First-principles data

crystal; space group; functional; remark; result
tetragonal Ti2RhIr; P4/mmm; r2SCAN; -; "volume of the conventional unit cell 59.16 Å³; number of atoms in the cell 4; volume per atom 14.79 Å³"
tetragonal NaLiSe; P4/nmm; LDA; -; cell volume V (6 atoms) 112.6 Å³
cubic Mn3Ni20P6; Fm-3m; r2SCAN; -; "unit cell volume (Z = 4) 1315 Å³; volume per atom 11.34 Å³"
ZrTa2Nb2N5; R3m; r2SCAN; -; "unit-cell volume (hexagonal axes) 327.9 Å³; number of atoms in the cell 30; volume per atom 10.93 Å³"
Co2FePd; P4/nmm; PBEsol; -; conventional cell volume (8 atoms) 94.47 Å³
monoclinic Li2Co3MnO8; C2/m; r2SCAN+U; -; "volume of the unit cell 256.5 Å³; number of formula units Z 2; volume per atom 9.160 Å³"
Li4OCl2; I4/mmm; r2SCAN; -; unit cell volume (14 atoms) 184.7 Å³
orthorhombic TiNiAl4; Amm2; r2SCAN+rVV10; -; "cell volume V 172.1 Å³; number of atoms in the cell 12"
NbAs; I41md; PET-OMAD-S (machine-learned potential); -; volume of the conventional unit cell (8 atoms) 137.7 Å³
CuSiS2Se; C2/m; r2SCAN+rVV10; -; "volume of the conventional unit cell 412.4 Å³; number of atoms in the cell 20"
BiSbF7; P1; HSE06; -; "cell volume V 323.1 Å³; number of formula units Z 2; volume per atom 17.95 Å³"
α-quartz SiO2; P3221; PET-MAD-S 1.6 (machine-learned potential); -; "cell volume 113.9 Å³; number of atoms in the cell 9"
BaMgAu; P4/nmm; HISS; doubtful: it relaxed to a cell whose proportions differ from the given one's by over 8%; "unit cell volume 184.5 Å³; number of formula units Z 2"
orthorhombic CoPdInSb; Pmn2_1; PBEsol; -; cell volume V (8 atoms) 140.9 Å³
tetragonal ZnIn2Se4; I-4; r2SCAN+rVV10; -; "unit cell volume (14 atoms) 375.1 Å³; volume per atom 26.79 Å³"
trigonal Mg2ZnAs2; P3m1; LDA; -; "volume of the unit cell 97.11 Å³; number of atoms in the cell 5"